Simulation summary

With PBE, we obtain for SnSi2 (space group I-4m2) a conventional cell volume of 302.1 Å³ and a number of formula units Z of 4.
With PET-MAD-S 1.6 (machine-learned potential), we obtain for BAl2P2As (space group P3m1) a unit cell volume of 220.4 Å³ and a number of formula units Z of 2.
With r2SCAN, we obtain for TiPtZn2 (space group F-43m) a unit cell volume of 232.6 Å³ and a number of formula units Z of 4.
Calculations on Ta2Pd (space group I4/mcm) with PBEsol yield a unit cell volume of 203.8 Å³ and a number of atoms in the cell of 12.
With r2SCAN, we obtain for RuPtCuAl6 (space group P4mm) a unit cell volume of 151.3 Å³ and a number of formula units Z of 1.
Calculations on Hg2Be3S5 (space group R3m) with PBEsol yield a cell volume (hexagonal axes) of 541.6 Å³ and a number of formula units Z of 3.
Calculations on rock-salt NaF (space group Fm-3m) with AM05 yield a cell volume of 102.7 Å³ and a number of atoms in the cell of 8.
With PBEsol, we obtain for Rh2CoPtAl4 (space group R-3m) a unit cell volume (hexagonal axes) of 312.4 Å³ and a number of formula units Z of 3.
Calculations on CSe2 (space group Pbcn) with r2SCAN+D3(BJ) yield a volume of the conventional unit cell (12 atoms) of 356.4 Å³.
With PET-OMat-S (machine-learned potential), we obtain for Sr3Al (space group P4/mmm) a unit cell volume of 170.0 Å³ and a number of atoms in the cell of 4.
Calculations on SrYAuSe3 (space group P21/m) with PET-OMAD-S (machine-learned potential) yield a unit cell volume (12 atoms) of 301.5 Å³.
With rVV10, we obtain for MgGaAlSeS2Te (space group P1) a volume of the unit cell of 181.8 Å³ and a number of atoms in the cell of 7.
Calculations on Co5Cu3 (space group R-3m) with EAM (force field) yield a cell volume (hexagonal axes) of 272.6 Å³ and a number of formula units Z of 3.
With AM05, we obtain for Rb3TaS4 (space group I-43m) a cell volume V of 534.1 Å³ and a number of atoms in the cell of 16.
With SevenNet-0 (machine-learned potential), we obtain for Au3Sn2Cu2Al2 (space group P3m1) a unit cell volume of 169.6 Å³ and a number of formula units Z of 1.
Calculations on FeRhO4 (space group Imm2) with r2SCAN (remark: doubtful) yield a unit cell volume of 229.7 Å³ and a number of atoms in the cell of 24.